First-principles data

compound, space group, system, method, result
Mg3TeO6 (magnesium orthotellurate), R3, temp. 600 K, DFT (r2SCAN), frequency at 50% cumulative lattice thermal conductivity 89 cm^-1; frequency at 90% cumulative lattice thermal conductivity 221 cm^-1
ZnO2 (zinc peroxide), Pa-3, temp. 600 K, DFT (r2SCAN), frequency at 50% cumulative lattice thermal conductivity 79 cm^-1; frequency at 90% cumulative lattice thermal conductivity 224 cm^-1
CoPtRuO6, P-31c, temp. 300 K, r²SCAN+U, frequency at 50% cumulative lattice thermal conductivity 74 cm^-1; frequency at 90% cumulative lattice thermal conductivity 178 cm^-1
NaSr3NbO6, R-3c, temp. 600 K, DFT (r2SCAN), frequency at 50% cumulative lattice thermal conductivity 57 cm^-1; frequency at 90% cumulative lattice thermal conductivity 187 cm^-1
FeVSe2, P-4m2, temp. 300 K, r²SCAN+rVV10, frequency at 50% cumulative lattice thermal conductivity 48 cm^-1; frequency at 90% cumulative lattice thermal conductivity 117 cm^-1
Y2Ti2O5S2 (YTOS), I4/mmm, temp. 600 K, DFT (r2SCAN), frequency at 50% cumulative lattice thermal conductivity 84 cm^-1; frequency at 90% cumulative lattice thermal conductivity 330 cm^-1
MgZnSi2P4, I-4, temp. 600 K, DFT (r2SCAN), frequency at 50% cumulative lattice thermal conductivity 55 cm^-1; frequency at 90% cumulative lattice thermal conductivity 157 cm^-1
Ca6PdO8, Fm-3m, temp. 600 K, DFT (r2SCAN), frequency at 50% cumulative lattice thermal conductivity 80 cm^-1; frequency at 90% cumulative lattice thermal conductivity 247 cm^-1
Ba3AlP3, Cmce, temp. 300 K, r²SCAN+rVV10, frequency at 50% cumulative lattice thermal conductivity 30 cm^-1; frequency at 90% cumulative lattice thermal conductivity 74 cm^-1
CoMn3O8, P63mc, at 600 K, r²SCAN+U, frequency at 50% cumulative lattice thermal conductivity 91 cm^-1; frequency at 90% cumulative lattice thermal conductivity 216 cm^-1
Mg2B24C, P-4n2, temp. 300 K, DFT (r2SCAN), frequency at 50% cumulative lattice thermal conductivity 139 cm^-1; frequency at 90% cumulative lattice thermal conductivity 359 cm^-1
CsYHgSe3, Cmcm, at 300 K, r²SCAN+rVV10, frequency at 50% cumulative lattice thermal conductivity 32 cm^-1; frequency at 90% cumulative lattice thermal conductivity 104 cm^-1
Ca5Ga6O14, Cmc2_1, temp. 300 K, DFT (r2SCAN), frequency at 50% cumulative lattice thermal conductivity 48 cm^-1; frequency at 90% cumulative lattice thermal conductivity 166 cm^-1
ilmenite-type zinc metasilicate, -, temp. 600 K, DFT (r2SCAN), frequency at 50% cumulative lattice thermal conductivity 94 cm^-1; frequency at 90% cumulative lattice thermal conductivity 476 cm^-1
tetragonal hafnium(IV) fluoride, -, temp. 300 K, DFT (r2SCAN), frequency at 50% cumulative lattice thermal conductivity 67 cm^-1; frequency at 90% cumulative lattice thermal conductivity 126 cm^-1
TaMnCoGa, F-43m, temp. 300 K, DFT (r2SCAN), frequency at 50% cumulative lattice thermal conductivity 93 cm^-1; frequency at 90% cumulative lattice thermal conductivity 200 cm^-1
CaSnI4, C2/m, temp. 300 K, r²SCAN+rVV10, frequency at 50% cumulative lattice thermal conductivity 29 cm^-1; frequency at 90% cumulative lattice thermal conductivity 83 cm^-1
Pd(SO4)2, C2/m, temp. 600 K, r²SCAN+rVV10, frequency at 90% cumulative lattice thermal conductivity 354 cm^-1
Nb21S8, I4/m, at 600 K, DFT (r2SCAN), frequency at 50% cumulative lattice thermal conductivity 78 cm^-1; frequency at 90% cumulative lattice thermal conductivity 142 cm^-1
Ca2SnS4, Cmmm, temp. 300 K, r²SCAN+rVV10, frequency at 50% cumulative lattice thermal conductivity 62 cm^-1; frequency at 90% cumulative lattice thermal conductivity 174 cm^-1
NiSb2O4, P42/mbc, at 600 K, r²SCAN+U, frequency at 50% cumulative lattice thermal conductivity 47 cm^-1; frequency at 90% cumulative lattice thermal conductivity 286 cm^-1
MgAlCrO4 spinel, Imma, temp. 600 K, r²SCAN+U, frequency at 50% cumulative lattice thermal conductivity 108 cm^-1; frequency at 90% cumulative lattice thermal conductivity 303 cm^-1
BaSrMgSi2O7, P2_1, temp. 300 K, DFT (r2SCAN), frequency at 50% cumulative lattice thermal conductivity 48 cm^-1; frequency at 90% cumulative lattice thermal conductivity 332 cm^-1
NiGaCr4Se8, F-43m, temp. 600 K, DFT (r2SCAN), frequency at 50% cumulative lattice thermal conductivity 48 cm^-1; frequency at 90% cumulative lattice thermal conductivity 112 cm^-1
MgInGaSe4, I-4, temp. 300 K, r²SCAN+rVV10, frequency at 50% cumulative lattice thermal conductivity 33 cm^-1; frequency at 90% cumulative lattice thermal conductivity 64 cm^-1
CsCrV2O7, P2/c, temp. 600 K, r²SCAN+U, frequency at 50% cumulative lattice thermal conductivity 74 cm^-1; frequency at 90% cumulative lattice thermal conductivity 365 cm^-1
ScGaAl2S6, C2/c, temp. 300 K, DFT (r2SCAN), frequency at 50% cumulative lattice thermal conductivity 49 cm^-1; frequency at 90% cumulative lattice thermal conductivity 306 cm^-1
LaAuSn, F-43m, temp. 600 K, DFT (r2SCAN), frequency at 50% cumulative lattice thermal conductivity 25 cm^-1; frequency at 90% cumulative lattice thermal conductivity 107 cm^-1
MnFeGaO4, Imma, temp. 300 K, r²SCAN+U, frequency at 50% cumulative lattice thermal conductivity 67 cm^-1; frequency at 90% cumulative lattice thermal conductivity 165 cm^-1
ZnNbO3F, C2/m, temp. 300 K, DFT (r2SCAN), frequency at 50% cumulative lattice thermal conductivity 62 cm^-1; frequency at 90% cumulative lattice thermal conductivity 277 cm^-1
Co5PtS8, F-43m, at 300 K, DFT (r2SCAN), frequency at 50% cumulative lattice thermal conductivity 50 cm^-1; frequency at 90% cumulative lattice thermal conductivity 186 cm^-1
BaTb2PdO5, P4/mbm, temp. 600 K, DFT (r2SCAN), frequency at 50% cumulative lattice thermal conductivity 64 cm^-1; frequency at 90% cumulative lattice thermal conductivity 364 cm^-1